Simulation summary

| Compound | Symmetry | Theory | Volume [Å³/atom] |
|---|---|---|---|
| monoclinic LiCdI3 | C2/m | PET-MAD-S 1.6+D3(BJ) (machine-learned potential) | 36.4 |
| monoclinic Mo4RhB4 | C2/m | DFT-r2SCAN | 10.7 |